Simulation summary

Q: What does DFT (r2SCAN) give for KH3F4 (space group R-3c)?
A: The mean on site force constant (K) is 43 N/m, the mean on site force constant (H) is 199 N/m and the mean on site force constant (F) is 203 N/m.